Task: estimate the DFT-r2SCAN result for CoGa in P21 (remark: the magnetic order is undecided).
Answer: magnetic moment 0.00 μB/formula unit

Q: What does revPBE give for CoNiSi in F-43m (remark: another spin order may be lower)?
A: The magnetic moment is 1.50 μB/formula unit.

Q: What does DFT-PBE give for Mn2V2GeSi in P4mm (remark: not the ground state)?
A: The magnetic moment is 2.98 μB/formula unit.

Task: estimate the DFT-r2SCAN result for C12H36Cl12O6S6Tc3 in P-1 (remark: another spin order may be lower).
Answer: magnetic moment 9.0 μB/formula unit

Q: What does DFT-r2SCAN give for FeCoPtPd in Pmmm (remark: another spin order may be lower)?
A: The magnetic moment is 5.89 μB/formula unit.

Task: estimate the DFT-r2SCAN result for BaGaF5 in P212121.
Answer: magnetic moment 0.00 μB/formula unit

Task: estimate the DFT-r2SCAN result for Mn7Pd9 in I4/mmm.
Answer: magnetic moment 4.46 μB/formula unit

Task: estimate the DFT-HSE06 result for K3ErV2O8 in P-3m1 (remark: other calculations of this phase find no net moment).
Answer: magnetic moment 3.00 μB/formula unit

Task: estimate the r2SCAN+rVV10 result for magnesium monosulfide in P63/mmc.
Answer: magnetic moment 0.00 μB/formula unit

Task: estimate the r2SCAN+rVV10 result for BaCaSn in Pnma.
Answer: magnetic moment 0.00 μB/formula unit

Task: estimate the DFT-r2SCAN result for Ce2Lu2O7 in P-4m2.
Answer: magnetic moment 0.00 μB/formula unit

Q: What does PBE+U give for Mg8CoNiO10 in P1 (remark: another spin order may be lower)?
A: The magnetic moment is 1.0 μB/formula unit.

Task: estimate the DFT-PBE result for CaAuAs in P63/mmc.
Answer: magnetic moment 0.00 μB/formula unit

Task: estimate the DFT-HSE06 result for RbHgF4 in Cmmm.
Answer: magnetic moment 0.00 μB/formula unit

Q: What does r2SCAN+rVV10 give for TlAgHgSe3 in Cm?
A: The magnetic moment is 0.00 μB/formula unit.

Task: estimate the vdW-DF result for RhAu in I41/amd (remark: another spin order may be lower).
Answer: magnetic moment 1.00 μB/formula unit